DFT results

- monoclinic K2CdCl4 [C2/m, monoclinic]: DFT-HSE06 cell volume V 398.7 Å³, number of formula units Z 2
- HfWO4 [P4/mmm]: PET-OMat-S (machine-learned potential) conventional cell volume 65.02 Å³, number of formula units Z 1
- Pb6S2SeTe3 [Pmmm]: DFT-r2SCAN unit cell volume (Z = 1) 378.1 Å³, volume per atom 31.51 Å³
- YNi4As [Cmmm]: DFT-r2SCAN unit-cell volume (Z = 2) 164.4 Å³
- tetragonal PrZn11 [I41/amd, tetragonal]: DFT-r2SCAN cell volume 746.9 Å³, number of formula units Z 4
- rhombohedral Li2IrBr6 [R-3, rhombohedral]: rev-vdW-DF2 unit-cell volume (hexagonal axes) 655.0 Å³, number of atoms in the cell 27
- tetragonal ordered LaSb0.8P0.2 [I4/mmm, tetragonal]: r²SCAN+rVV10 unit cell volume 668.6 Å³, number of atoms in the cell 20
- GaIn3As2BiSb [Cm]: DFT-r2SCAN volume of the unit cell (Z = 2) 494.6 Å³, volume per atom 30.91 Å³
- orthorhombic cupric telluride: rev-vdW-DF2 unit-cell volume 90.80 Å³, number of atoms in the cell 4
- BaSrCd2Hg2 [Imm2]: DFT-r2SCAN volume of the conventional unit cell 346.8 Å³, number of formula units Z 2
- rhombohedral ScRh4In3 [R-3m, rhombohedral]: DFT-PBEsol unit-cell volume (hexagonal axes) 387.1 Å³, number of atoms in the cell 24
- Cu2NiAg3Al2 [Pm]: DFT-HSE06 conventional cell volume 116.0 Å³, number of atoms in the cell 8
- rhombohedral Ga2PSb [R3m, rhombohedral]: DFT-PBE volume of the conventional unit cell (hexagonal axes) 303.5 Å³, number of formula units Z 3
- rhombohedral MgSrNF [R3m, rhombohedral]: DFT-r2SCAN cell volume V (hexagonal axes, 12 atoms) 215.6 Å³
- trigonal BiScO2S [P3m1, trigonal]: DFT-r2SCAN volume of the unit cell (5 atoms) 79.70 Å³
- tetragonal TiMnIr6 [P4/mmm, tetragonal]: DFT-r2SCAN volume of the conventional unit cell 113.0 Å³, number of formula units Z 1, volume per atom 14.13 Å³
- InAl4Bi2Sb3 [I-4m2]: HSE06+D3 unit-cell volume (Z = 2) 602.0 Å³
- monoclinic Nb5TeSeS2 [Cm, monoclinic]: DFT-PBEsol unit-cell volume 323.6 Å³, number of formula units Z 2
- Ti [P6/mmm]: PET-OMat-S (machine-learned potential) unit cell volume (3 atoms) 51.43 Å³
- tetragonal Y3Si2N [P4/mbm, tetragonal]: DFT-r2SCAN cell volume V (Z = 2) 237.6 Å³, volume per atom 19.80 Å³
- orthorhombic K2Ba5Sb3As [Cmcm, orthorhombic]: DFT-r2SCAN unit cell volume 1875 Å³, number of atoms in the cell 44
- orthorhombic In4GaP3Sb2 [Imm2, orthorhombic]: DFT-r2SCAN unit cell volume 561.5 Å³, number of formula units Z 2
- tetragonal Ti2CoPd [P4/mmm, tetragonal]: r²SCAN+rVV10 volume of the unit cell (4 atoms) 56.98 Å³
- Mg2Hf4CN [P-3m1]: HSE12s cell volume 142.4 Å³, number of formula units Z 1, volume per atom 17.80 Å³